Simulation summary

## P-4m2 Ga2AsP(001) [zincblende (100)] on I-42d ZnSiAs2(100), fit 4
r²SCAN+rVV10 results
remark: not checked against measurements
valence offset (film less substrate): -0.08 eV
conduction offset (film less substrate): -0.02 eV